First-principles data

crystal  symmetry  functional  result
Mg3S2Se  P31m  PET-MAD-S 1.6 (machine-learned potential)  unit cell volume (12 atoms) 286.5 Å³
B2 NpTe  -  DFT (PBEsol)  unit-cell volume (Z = 1) 50.05 Å³